Simulation summary

| crystal | symmetry | system | functional | remark | result |
|---|---|---|---|---|---|
| La3YO6 | R-3 | hydrogen interstitial defect | r2SCAN, against HSE06's band edges | - | donor level below the CBM 2.10 eV; defect acceptor level above the valence band edge 3.28 eV; deepest defect transition level, from the nearer of the VBM and CBM 2.10 eV; formation energy of H_i⁺ at the VBM relative to H2 gas -1.91 eV |
| HgCd2Te3 | Cc | iodine interstitial defect | a hydrogen-like model (on r2SCAN+rVV10's band mass) | a hydrogen-like estimate | donor level below the CBM 0.01 eV; deepest defect transition level, from the nearer of the VBM and CBM 0.01 eV |
| Be2GeSiN4 | I-4 | Ir on Ge's site | r2SCAN, against HSE06's band edges | - | donor level below the CBM 2.10 eV; defect acceptor level above the valence band edge 3.41 eV; deepest defect transition level, from the nearer of the VBM and CBM 2.10 eV |
| HgGaSbTe | R3m | sodium interstitial defect | a hydrogen-like model (on r2SCAN+rVV10's band mass) | a hydrogen-like estimate | donor level below the CBM 0.00 eV; deepest defect transition level, from the nearer of the VBM and CBM 0.00 eV |
| Cu2CdSiSe4 | Pmn2_1 | nitrogen interstitial defect | r2SCAN, against HSE06's band edges | - | donor level below the CBM 1.18 eV; defect acceptor level above the valence band edge 0.95 eV; deepest defect transition level, from the nearer of the VBM and CBM 0.62 eV |
| bismuth oxysulphide | Pnnm | silver interstitial defect | a hydrogen-like model (on r2SCAN's band mass) | a hydrogen-like estimate | donor level below the CBM 0.00 eV |
| TbBi3Se6 | P2_1/m | hydrogen interstitial defect | r2SCAN+rVV10, against HSE06's band edges | 4f levels left out | donor level below the CBM 0.53 eV; defect acceptor level above the valence band edge 0.87 eV; deepest defect transition level, from the nearer of the VBM and CBM 0.53 eV |
| In3GaSb4 | I-42m | interstitial Sb | a hydrogen-like model (on r2SCAN+rVV10's band mass) | a hydrogen-like estimate | donor level below the CBM 0.00 eV; deepest defect transition level, from the nearer of the VBM and CBM 0.00 eV |
| ordered Mg0.5Cd1.5Sb4SiBr8 | P3m1 | hydrogen interstitial defect | r2SCAN+rVV10, against HSE06's band edges | - | donor level below the CBM 0.99 eV; ΔE_form(H_i, q = +1) at the VBM 1.31 eV |
| ZnBeSi2N4 | I-4 | magnesium interstitial defect | r2SCAN, against HSE06's band edges | - | donor level below the CBM 1.43 eV; deepest defect transition level, from the nearer of the VBM and CBM 1.43 eV |
| ordered Ga0.5Al0.5As0.5P0.5 | R3m | vanadium substituting for aluminum | r2SCAN, against HSE06's band edges | - | donor level below the CBM 1.91 eV; defect acceptor level above the valence band edge 1.84 eV; deepest defect transition level, from the nearer of the VBM and CBM 0.25 eV |
| barium metasilicate | R-3m | sodium interstitial defect | r2SCAN, against HSE06's band edges | - | donor level below the CBM 1.58 eV; defect acceptor level above the valence band edge 3.74 eV; deepest defect transition level, from the nearer of the VBM and CBM 1.58 eV |